Calculated properties

C10H18N2O8Zn in P21/c, H vacancy, site 4e at 0.16 0.24 0.94, in equilibrium with the phases into which the crystal would decompose; r2SCAN+rVV10 with HSE06 band edges; formation energy with Fermi level in mid gap 1.79 eV
monoclinic CuYTeS in P2₁/c, No. 14, copper-site vacancy (V(Cu)), in the growth limit that most favours this defect; r2SCAN with HSE06 band edges; formation energy with Fermi level in mid gap 0.09 eV
BaCa2(CO3)2F2 in Cmcm, Cl on O's site, site 8g at 0.14 0.63 0.25, in the growth that favours it most; r2SCAN with HSE06 band edges; formation energy with Fermi level in mid gap 2.74 eV
zinc-blende indium(III) arsenide, calcium on the indium site (Ca(In)), in the growth limit that most favours this defect; r2SCAN+rVV10 with HSE06 band edges; formation energy with Fermi level in mid gap 1.78 eV